First-principles data

According to DFT (r2SCAN), TiCuSi (Pnma) has a unit cell volume of 163.0 Å³, a number of formula units Z of 4 and a volume per atom of 13.58 Å³.

According to r2SCAN+rVV10, monoclinic PdGeTe3 (No. 12) has a volume of the unit cell (20 atoms) of 603.8 Å³.